[DFT-r2SCAN] Zr2Y2O5S2 (I4/mmm): hole mass (in the ab plane) = 0.55 m_e
[DFT-PBEsol] Bi4CuAu5, (110)-cut slab, about 12 Å thick, with As for the outermost Bi: density of states within about 0.2 eV of the Fermi level = 0.497 states/eV per atom
[r2SCAN+rVV10] GaInHgTe4 (I-4): mean electron mass = 0.13 electron masses
[r2SCAN+rVV10] ZrTl4S4 (P-1): hole mass (at 16° from [1−10]) = 1.2 m_e, hole mass (at 13° from the normal to the ab plane) = 1.9 m_e, hole mass (at 10° from [110]) = 3.0 m_e